First-principles data

[r2SCAN+rVV10] triclinic C5H7N3O2 [P-1]: elastic constant (C11) = 38.7 GPa, elastic constant (C12) = 7.0 GPa, elastic constant (C13) = 16.2 GPa, elastic constant (C22) = 21.0 GPa, elastic constant (C23) = 8.7 GPa, elastic constant (C33) = 43.1 GPa
[r2SCAN shifted to the HSE06 gap] tetragonal Zr2Pd2AlBi [I-42d]: refractive index at long wavelengths = 4.48, electronic permittivity = 20.1, refractive index at 589 nm = 5.38, birefringence at long wavelengths = 0.039, birefringence at 589 nm = 0.380, onset of direct absorption at 1 per μm = 0.91 eV
[r2SCAN+U+rVV10] monoclinic CoSeO3·H2O [P2_1/c]: gap slope with pressure = -27.2 meV/GPa, theoretical gap slope with log volume = 0.77 eV, log moment slope with log volume = 0.03, hydrostatic bulk modulus = 28.4 GPa
[r2SCAN] cubic Zn12Al17 [I-43m]: electrons per atom (filled shells, Zn 3d) = 9.9, band centre from the Fermi level (filled shells, Zn 3d) = -8.10 eV, electrons per atom (filled shells, Al 3p) = 2.5, band centre from the Fermi level (filled shells, Al 3p) = -4.53 eV
[r2SCAN+U] triclinic FeV(PO4)2F2 [P-1]: formation energy = -2.37 eV per atom
[perturbation theory (r2SCAN)] rhombohedral BiSbTe3 [R3m], temperature: 600, bands: hse06, carriers: holes, doping: 19: electronic permittivity, as AMSET was given it = 29.5
[HSE06] monoclinic C14H19NO2 [P2_1]: theoretical band gap = 4.50 eV
[r2SCAN] Ag5IF4 [C2/m]: hole mass (along b) = 0.33 m_e, hole mass (at 16° from a) = 4.0 m_e, hole mass (at 16° from the normal to the ab plane) = 12 m_e
[r2SCAN] HoCr2Si2 [I4/mmm]: mean interband ε2 from 800 to 2500 nm = 19
[r2SCAN+rVV10] trigonal SnP (tin monophosphide) [P-3m1]: volume = 24.9 Å³ per atom
[r2SCAN] tetragonal Ti2CrNi9 [P4/mmm]: permittivity at 633 nm (ε1) = 4.2, permittivity at 633 nm (ε2) = 47
[r2SCAN] (110)-oriented tetragonal Cu2InAlS4 surface [I-4], S termination above CuAl, from the bulk band edges: surface ionization energy = 5.49 eV
[r2SCAN and HSE06] monoclinic Cu2VO3(PO4) [Cm]: elastic constant (C44) = 75.6 GPa, elastic constant (C55) = 47.9 GPa, elastic constant (C66) = 17.7 GPa, elastic constant (C15) = 12.2 GPa, elastic constant (C25) = 26.2 GPa, elastic constant (C35) = 46.1 GPa
[r2SCAN shifted to the HSE06 gap] orthorhombic Ga4CO4 [Cmc2_1]: refractive index at long wavelengths = 1.89, electronic permittivity = 3.58, refractive index at 589 nm = 1.93, birefringence at long wavelengths = 0.045, birefringence at 589 nm = 0.045, Abbe number = 31
[r2SCAN] BaRuZnGa2 [P4/mmm]: elastic constant (C11) = 222 GPa, elastic constant (C12) = 11.3 GPa, elastic constant (C13) = 13.2 GPa, elastic constant (C33) = 185 GPa, elastic constant (C44) = 20.9 GPa, elastic constant (C66) = 18.3 GPa
[r2SCAN+rVV10] tetragonal AgAlGeSe4 [I-4], absolute temperature 600 K: frequency below which heat is carried (50%) = 24 cm-1, frequency below which heat is carried (90%) = 72 cm-1
[r2SCAN] tetragonal Ca4AgAu5 [P4/mmm]: states at the Fermi level per eV per atom of its element (Ca 3d) = 0.52, states at the Fermi level per eV per atom of its element (Ag 4d) = 0.012, states at the Fermi level per eV per atom of its element (Au 5d) = 0.043
[r2SCAN] trigonal Ag2AuSn [P3m1]: formation energy = 0.11 eV per atom
[r2SCAN+rVV10] monoclinic C6H16CdN2O11 [C2/c]: mean Bader basin volume (N) = 13.5 Å³, mean Bader basin volume (H) = 2.8 Å³, mean Bader basin volume (Cd) = 14.8 Å³, mean Bader basin volume (C) = 5.7 Å³, mean Bader basin volume (O) = 16.8 Å³
[r2SCAN] monoclinic MnV5N3 [Cm]: bulk modulus = 238 GPa
[r2SCAN] Ti5Rh4Cu [P4/mmm]: field gradient Vzz (Cu) = 2.93 ×10²¹ V/m², field gradient's asymmetry (Cu) = 0.00, quadrupole coupling size (Cu) = 15.6 MHz, highest NQR line (Cu) = 7.80 MHz
[PBEsol] Zr2Rh25 [Immm], close pair (remark: doubtful): interaction energy of the pair (negative for attraction) = 0.370 eV
[rVV10] monoclinic C2N2O6Se2 [C2/c], lattice fixed to that of C2N2O6S2: mean electron effective mass = 0.77 electron masses
[r2SCAN] monoclinic Ag2ZnSiS2Se2 [C2]: theoretical smallest direct gap = 1.369 eV